r²SCAN run on CdRhF6 (space group #163) finished: unit cell volume (16 atoms) = 217.4 Å³
r²SCAN run on Y2Pt2O7 (space group Fd-3m) finished: unit cell volume = 1057 Å³, number of formula units Z = 8, volume per atom = 12.01 Å³
PBEsol run on Pd4Al5Si3 (space group P-43m) finished: unit cell volume = 195.1 Å³, number of formula units Z = 1
PBEsol run on Ba2Sn (space group #139) finished: unit cell volume (6 atoms) = 257.4 Å³